Task: estimate the r2SCAN+rVV10 result for amorphous silicon-tellurium-sulfur (5 at.% Si, 50 at.% Te and 45 at.% S) (remark: a learned potential made the glass).
Answer: static dielectric constant 31.0

Q: What does r2SCAN give for kiddcreekite Cu$_6$SnWS$_8$ (for T = 300 K)?
A: The frequency below which heat is carried (50%) is 34 cm-1 and the frequency below which heat is carried (90%) is 60 cm-1.

Q: What does r2SCAN+rVV10 give for tetragonal CsAuO in I4/mmm?
A: The rms displacement along one axis at 0 K (Cs) is 0.046 Å, the rms displacement along one axis at 0 K (Au) is 0.038 Å and the rms displacement along one axis at 0 K (O) is 0.062 Å.

Q: What does rVV10 give for a nanosheet of tetragonal MnFeS$_2$ in P$\bar{4}$m2 (1L nanosheet) (remark: doubtful)?
A: The cleavage energy is 0.42 J/m².

Task: estimate the r2SCAN result for BaMgZrSe4 in P4/nbm.
Answer: density 4.138 g/cm³, mean distance to the nearest neighbour 2.681 Å, lattice constant a 8.280 Å, lattice constant c 6.658 Å and mean distance from the Zr site to its 4 nearest neighbours 2.535 Å

Task: estimate the optPBE-vdW result for an arsenic-for-nitrogen substitution (As$_{N}$) (site 2 of 4) in trigonal NbW$_4$CN$_4$ in P3m1 (site fraction 1/16) (remark: doubtful: it includes the strain energy of another functional's geometry).
Answer: substitution energy 2.98 eV

Task: estimate the r2SCAN result for rhombohedral Ba$_2$Au$_{15}$Sn$_2$ in R$\bar{3}$m.
Answer: reflectance (450 nm) 49 %, reflectance (550 nm) 54 %, reflectance (633 nm) 66 % and reflectance (650 nm) 67 %

Q: What does HSE06+SOC give for p-type conduction in tetragonal BaMg$_2$Hf$_2$O$_7$ in I4/mmm?
A: The Seebeck coefficient at 900 K (doping 1e+18 per cm³) is 757 μV/K, the Seebeck coefficient at 900 K (doping 1e+19 per cm³) is 559 μV/K, the Seebeck coefficient at 900 K (doping 1e+20 per cm³) is 361 μV/K and the Seebeck coefficient at 900 K (doping 1e+21 per cm³) is 166 μV/K.